According to r2SCAN with the coupling to phonons, tetragonal Ga5CoNd (P4/mmm) has a Sommerfeld coefficient γ in r2SCAN, with any correction for spin-orbit coupling of 5.73 mJ/(mol K²).
At the Eliashberg theory (on r2SCAN's linear response, with PBEsol's spin-orbit correction) level, Ag7Au2 (P-31m) shows a Sommerfeld coefficient γ in r2SCAN, with any correction for spin-orbit coupling of 6.44 mJ/(mol K²), a superconducting temperature by anisotropic Eliashberg theory in r2SCAN, with any correction for spin-orbit coupling of 0.0 K, an electron-phonon coupling λ in r2SCAN, with any correction for spin-orbit coupling of 0.17, a superconducting temperature by isotropic Eliashberg theory in r2SCAN, with any correction for spin-orbit coupling of 0.0 K, a product of λ and the phonons' mean square energy of 25.5 meV² and a logarithmic mean energy of the phonons that couple in r2SCAN, with any correction for spin-orbit coupling of 10.6 meV.
At the r2SCAN with the coupling to phonons level, rhombohedral Pd3S2 (R32) (spin-orbit: if heavy) shows a Sommerfeld coefficient γ in r2SCAN, with any correction for spin-orbit coupling of 5.33 mJ/(mol K²).
According to r2SCAN with the coupling to phonons, hexagonal YLa2 (P63/mmc) (spin-orbit: if heavy) (remark: relaxed again to a volume 9% larger than its try's) has a Sommerfeld coefficient γ in r2SCAN, with any correction for spin-orbit coupling of 56.18 mJ/(mol K²).
According to Eliashberg theory (on r2SCAN's linear response, with PBEsol's spin-orbit correction), 1T-SiTe2 (P-3m1) has a Sommerfeld coefficient γ in r2SCAN, with any correction for spin-orbit coupling of 6.17 mJ/(mol K²), a superconducting temperature by anisotropic Eliashberg theory in r2SCAN, with any correction for spin-orbit coupling of 4.3 K, an electron-phonon coupling λ of 0.79, a superconducting temperature by isotropic Eliashberg theory of 3.9 K, a spread of the superconducting gap over the Fermi surface in r2SCAN, with any correction for spin-orbit coupling of 26 % and a London penetration depth without defects in r2SCAN, with any correction for spin-orbit coupling of 84 nm.
At the Eliashberg theory (on r2SCAN's linear response, with PBEsol's spin-orbit correction) level, monoclinic Ga3CuHf2 (Cm) shows a Sommerfeld coefficient γ in r2SCAN, with any correction for spin-orbit coupling of 6.24 mJ/(mol K²), a superconducting temperature by anisotropic Eliashberg theory in r2SCAN, with any correction for spin-orbit coupling of 0.0 K, an electron-phonon coupling λ of 0.31, a superconducting temperature by isotropic Eliashberg theory of 0.0 K, a product of λ and the phonons' mean square energy in r2SCAN, with any correction for spin-orbit coupling of 82 meV² and a logarithmic mean energy of the phonons that couple in r2SCAN, with any correction for spin-orbit coupling of 13.7 meV.
According to Eliashberg theory (on r2SCAN's linear response, with PBEsol's spin-orbit correction), FeB-type hafnium monoboride (Pnma) has a Sommerfeld coefficient γ in r2SCAN, with any correction for spin-orbit coupling of 2.38 mJ/(mol K²), a superconducting temperature by anisotropic Eliashberg theory in r2SCAN, with any correction for spin-orbit coupling of 0.1 K, an electron-phonon coupling λ of 0.35, a superconducting temperature by isotropic Eliashberg theory in r2SCAN, with any correction for spin-orbit coupling of 0.1 K, a London penetration depth without defects in r2SCAN, with any correction for spin-orbit coupling of 48 nm and a coherence length without defects in r2SCAN, with any correction for spin-orbit coupling of 4597 nm.
According to Eliashberg theory (on r2SCAN's linear response, with PBEsol's spin-orbit correction), Ge2Te3 (P-3m1) has a Sommerfeld coefficient γ in r2SCAN, with any correction for spin-orbit coupling of 9.97 mJ/(mol K²), a superconducting temperature by anisotropic Eliashberg theory in r2SCAN, with any correction for spin-orbit coupling of 3.0 K, an electron-phonon coupling λ of 0.78, a superconducting temperature by isotropic Eliashberg theory of 3.0 K, a spread of the superconducting gap over the Fermi surface in r2SCAN, with any correction for spin-orbit coupling of 21 % and a London penetration depth without defects in r2SCAN, with any correction for spin-orbit coupling of 61 nm.